According to EAM (force field), tetragonal Mo$_2$Ta in P4/mmm, tetragonal has a unit cell volume of 97.87 Å³ and a number of atoms in the cell of 6.
According to r2SCAN meta-GGA, hexagonal Ru$_3$Mo in P6$_3$/mmc, hexagonal has a cell volume V (8 atoms) of 111.7 Å³.
At the rVV10 level, hexagonal germanium monoselenide (GeSe) in P6$_3$/mmc, hexagonal shows a unit cell volume of 96.66 Å³, a number of atoms in the cell of 4 and a volume per atom of 24.16 Å³.
At the DFT (PBE) level, orthorhombic Pd$_2$Hf$_3$Si$_3$ in Cmcm, orthorhombic shows a cell volume (32 atoms) of 533.4 Å³.